{"formula": "PtSr2P3", "sg": "Fmmm, no. 69", "xc": "r²SCAN", "permittivity at 633 nm (ε1)": 8.2, "permittivity at 633 nm (ε2)": 13}
{"formula": "ScHf2NbC4", "sg": "P2/m", "xc": "r²SCAN", "permittivity at 633 nm (ε1)": 4.2, "permittivity at 633 nm (ε2)": 16}
{"formula": "Ni9MgGe2", "sg": "P4/mmm, no. 123", "xc": "r²SCAN", "permittivity at 633 nm (ε1)": -12, "permittivity at 633 nm (ε2)": 27}
{"formula": "Mg6Pt2Au", "sg": "Immm", "xc": "r²SCAN", "permittivity at 633 nm (ε1)": -18, "permittivity at 633 nm (ε2)": 18}
{"formula": "AgMgSrBa", "sg": "F-43m, no. 216", "xc": "r²SCAN", "permittivity at 633 nm (ε1)": 2.4, "permittivity at 633 nm (ε2)": 6.8}
{"formula": "AlMg2Y", "sg": "F-43m, no. 216", "xc": "r²SCAN", "permittivity at 633 nm (ε1)": 2.4, "permittivity at 633 nm (ε2)": 26}
{"formula": "InCuCoTi", "sg": "F-43m, no. 216", "xc": "r²SCAN", "permittivity at 633 nm (ε1)": 3.4, "permittivity at 633 nm (ε2)": 14}
{"formula": "MnTa3B7", "sg": "Cmcm, no. 63", "xc": "r²SCAN", "permittivity at 633 nm (ε1)": -5.9, "permittivity at 633 nm (ε2)": 25}
{"formula": "YAgIn6", "sg": "Cmmm", "xc": "r²SCAN", "permittivity at 633 nm (ε1)": -26, "permittivity at 633 nm (ε2)": 24}
{"formula": "Ba4SnP", "sg": "P4/mmm", "xc": "r²SCAN", "permittivity at 633 nm (ε1)": 7.8, "permittivity at 633 nm (ε2)": 7.1}
{"formula": "Ba3Ag4Al2", "sg": "C2/m", "xc": "r²SCAN", "permittivity at 633 nm (ε1)": -5.0, "permittivity at 633 nm (ε2)": 11}
{"formula": "BaNiCuP2", "sg": "I-4m2", "xc": "r²SCAN", "permittivity at 633 nm (ε1)": 0.98, "permittivity at 633 nm (ε2)": 5.0}
{"formula": "ordered Ta2.5Nb0.5Ir", "sg": "P-4m2, no. 115", "xc": "r²SCAN", "permittivity at 633 nm (ε1)": 5.1, "permittivity at 633 nm (ε2)": 37}
{"formula": "ZnCeGe", "sg": "P63/mmc, no. 194", "xc": "r²SCAN", "permittivity at 633 nm (ε1)": 6.5, "permittivity at 633 nm (ε2)": 22}
{"formula": "In3Cu7Y2", "sg": "P2/m, no. 10", "xc": "r²SCAN", "permittivity at 633 nm (ε1)": -5.4, "permittivity at 633 nm (ε2)": 9.2}
{"formula": "AlBa2Ge3", "sg": "Fmmm, no. 69", "xc": "r²SCAN", "permittivity at 633 nm (ε1)": 5.6, "permittivity at 633 nm (ε2)": 9.3}
{"formula": "Rh4MgCa2P3", "sg": "P-4m2, no. 115", "xc": "r²SCAN", "permittivity at 633 nm (ε1)": -1.1, "permittivity at 633 nm (ε2)": 17}
{"formula": "BaPtGeSi2", "sg": "I4mm", "xc": "r²SCAN", "permittivity at 633 nm (ε1)": 2.3, "permittivity at 633 nm (ε2)": 12}
{"formula": "Mg5Rh4Bi", "sg": "P4/mmm", "xc": "r²SCAN", "permittivity at 633 nm (ε1)": -13, "permittivity at 633 nm (ε2)": 14}
{"formula": "Au3Ir2Hf3", "sg": "P-62m, no. 189", "xc": "r²SCAN", "permittivity at 633 nm (ε1)": -2.3, "permittivity at 633 nm (ε2)": 18}
{"formula": "AlTi4N2", "sg": "Cmcm, no. 63", "xc": "r²SCAN", "permittivity at 633 nm (ε1)": 2.7, "permittivity at 633 nm (ε2)": 20}
{"formula": "Tm5Sb3", "sg": "Pnma, no. 62", "xc": "r2SCAN+rVV10", "permittivity at 633 nm (ε1)": 3.7, "permittivity at 633 nm (ε2)": 11}
{"formula": "FeSc2GeC", "sg": "P4/mmm, no. 123", "xc": "r²SCAN", "permittivity at 633 nm (ε1)": 3.7, "permittivity at 633 nm (ε2)": 14}
{"formula": "ZnRhNi2N", "sg": "P4/mmm, no. 123", "xc": "r²SCAN", "permittivity at 633 nm (ε1)": -0.75, "permittivity at 633 nm (ε2)": 13}
{"formula": "TlMo3Se3", "sg": "P63/m", "xc": "r2SCAN+rVV10", "permittivity at 633 nm (ε1)": 20, "permittivity at 633 nm (ε2)": 4.6}
{"formula": "NiCoTiMg", "sg": "F-43m, no. 216", "xc": "r²SCAN", "permittivity at 633 nm (ε1)": 3.1, "permittivity at 633 nm (ε2)": 27}
{"formula": "Ga3PdCa4", "sg": "Pmm2, no. 25", "xc": "r²SCAN", "permittivity at 633 nm (ε1)": -6.1, "permittivity at 633 nm (ε2)": 14}
{"formula": "LaIr3Ga2", "sg": "P6/mmm", "xc": "r²SCAN", "permittivity at 633 nm (ε1)": -5.0, "permittivity at 633 nm (ε2)": 15}
{"formula": "Al16Pd7Zr6", "sg": "Fm-3m, no. 225", "xc": "r²SCAN", "permittivity at 633 nm (ε1)": 6.2, "permittivity at 633 nm (ε2)": 25}
{"formula": "LaAg3Al2", "sg": "P6/mmm", "xc": "r²SCAN", "permittivity at 633 nm (ε1)": -6.2, "permittivity at 633 nm (ε2)": 18}
{"formula": "Zn3PdCa3", "sg": "C2/m, no. 12", "xc": "r²SCAN", "permittivity at 633 nm (ε1)": -10, "permittivity at 633 nm (ε2)": 9.2}
{"formula": "Ca3LaIn2", "sg": "Pmc21", "xc": "r²SCAN", "permittivity at 633 nm (ε1)": -5.7, "permittivity at 633 nm (ε2)": 15}